First-principles data

Hf$_3$GaC (space group Cmcm, No. 63), S interstitial / r2SCAN (remark: with one C atom pushed out of its site) / ΔV$_{rel}$(S_i): 15.4 Å^3